Task: estimate the DFT-r2SCAN result for Ca2Mg(BO3)2 in C2/m (for T = 600 K).
Answer: lattice thermal conductivity (a) 2.3 W/(m K), lattice thermal conductivity (b) 2.5 W/(m K) and lattice thermal conductivity (c) 2.1 W/(m K)

Task: estimate the DFT-HSE06 result for Zr5Ru3 in P4/mmm (under uniaxial strain of -1.5% in the [110] direction) (remark: without LO-TO splitting).
Answer: highest zone-center phonon 264 cm⁻¹

Task: estimate the r2SCAN+rVV10 result for LaAgTe2 in P21/c.
Answer: mean phonon frequency (Ag) 84 cm-1, mean phonon frequency (La) 94 cm-1 and mean phonon frequency (Te) 102 cm-1

Task: estimate the DFT-r2SCAN result for Sr2Ge3O8 in P21/c.
Answer: shear modulus 27.3 GPa, Young's modulus 70.4 GPa, Poisson ratio 0.29, density 4.37 g/cm³, hydrostatic bulk modulus 51.2 GPa and universal anisotropy index 1.2

Task: estimate the DFT-r2SCAN result for Yb2ZnOsO6 in C2/m.
Answer: sizes of spin moments (with spin-orbit coupling, Yb) 0.47 μB and sizes of spin moments (with spin-orbit coupling, Os) 1.23 μB

Q: What does DFT-PBEsol give for NbW3Ru2C3 in P3m1?
A: The lowest optical phonon at the zone centre (negative if imaginary) is 42.82 cm⁻¹.

Q: What does HSEsol give for Cs2SbICl5 in P4/mmm?
A: The formation energy is -1.41 eV per atom.

Q: What does DFT-r2SCAN give for MgPd2Cu(100) in I4/mmm?
A: The surface energy is 1.44 J/m².